Calculated properties

At the HSE06 hybrid DFT level, a Zn-for-Al substitution neighboring a Hf-for-Al substitution (ZnAl–HfAl) in alpha-Al₂O₃ shows a total magnetisation (charge state +2) of 2 μB, a total magnetisation (charge state +1) of 1 μB, a total magnetisation (charge state 0) of 0 μB and a total magnetisation (charge state -1) of 1 μB.